Calculated properties

AlMg2CuSe4 (space group I-42m); r2SCAN meta-GGA; static dielectric constant: 8
Hf3CeO8 (space group P1); r2SCAN meta-GGA; static dielectric constant: 28
CrAgF6 (space group P-1); r²SCAN+U and HSE06; static dielectric constant: 7
Zn5TeSe4 (space group R3m); r2SCAN meta-GGA; static dielectric constant: 10
Al5C3N (space group P6_3mc), biaxially strained by -3% in the (10-10) plane; DFT (PBEsol) (remark: doubtful); static dielectric constant: 15
NiSnP2O8 (space group P2_1/m); r²SCAN+U and HSE06; static dielectric constant: 7
LiGa3As2Te2 (space group P-4m2); DFT (PBEsol) (remark: doubtful); static dielectric constant: 13
YCu2ScO4 (space group P-3m1); r2SCAN meta-GGA; static dielectric constant: 13
InNb3P6O24 (space group R3); r2SCAN meta-GGA; static dielectric constant: 11
InRbP (space group C2/m); DFT (PBEsol) (remark: doubtful); static dielectric constant: 15
Rb2NaCoF6 (space group Immm); r²SCAN+U and HSE06; static dielectric constant: 6
ZnSnVF6 (space group P-31c); r²SCAN+U and HSE06; static dielectric constant: 18
Sb2O6S (space group P2_12_12); r²SCAN and r²SCAN+rVV10; static dielectric constant: 15
orthorhombic Cu8GeS6; r2SCAN meta-GGA; static dielectric constant: 17
Sr4LiSi4N8F (space group P4nc); r2SCAN meta-GGA; static dielectric constant: 12
ZrZnCa2S5 (space group Cmc2_1); r2SCAN meta-GGA; static dielectric constant: 24
ZrZn2O4 (space group Pbam); r2SCAN meta-GGA; static dielectric constant: 25
RbAlC2O6 (space group R-3); DFT (PBEsol); static dielectric constant: 6
KInO2 (space group P63/mmc); r2SCAN meta-GGA; static dielectric constant: 10
hexagonal GaP, biaxially strained by -1.5% in the (10-10) plane; r²SCAN+D3(BJ)-ATM; static dielectric constant: 11 [experiment: unstrained GaP (zincblende, F-43m): static permittivity 11.1 (300 K)]
CsK2BiF6 (space group R3); r2SCAN meta-GGA; static dielectric constant: 7
BaCdOPo (space group P63mc); DFT (PBEsol) (remark: doubtful: two programs disagree under PBEsol); static dielectric constant: 14
Li2TaNbO6 (space group P1); r²SCAN+D3(BJ); static dielectric constant: 14
HgNa2Se2 (space group I4/mmm); DFT (PBEsol); static dielectric constant: 8
LaB5O9 (space group P21/c); r2SCAN meta-GGA; static dielectric constant: 8
TiBi3SbO9 (space group P2_1); r2SCAN meta-GGA; static dielectric constant: 51
CdFr2Te2 (space group Ibam); r2SCAN meta-GGA; static dielectric constant: 8
GaCuC4N4 (space group P-43m), +1.5% strain applied along the [111] axis; r2SCAN meta-GGA; static dielectric constant: 3
CaLaO4B (space group Pnma); r2SCAN meta-GGA; static dielectric constant: 12
Sn2BF7 (space group Pnma); r²SCAN and r²SCAN+rVV10; static dielectric constant: 13
Ag2GaBSe4 (space group I-4); HSE06 hybrid DFT; static dielectric constant: 10
CaSrNCl (space group P6_3mc); r²SCAN+D4; static dielectric constant: 13